Formula & Space group & System & Functional & Electronic specific heat coefficient [mJ/(mol K²)] \\
\hline
YRuIr & Imma, orthorhombic & under biaxial strain of +1.5% in the (001) plane & PBEsol+DMFT & 8.679 \\
Co$_7$Ni$_5$ & Pmm2, orthorhombic & - & PBEsol+DMFT & 201.7 \\
Zr$_2$MnZn & P4/mmm, tetragonal & pressure: 7.5 GPa & PBEsol+DMFT & 8.736 \\
Co$_4$Ni (001) & Immm, orthorhombic & 6.1 Å thick layer & PBEsol+DMFT & 107.40 \\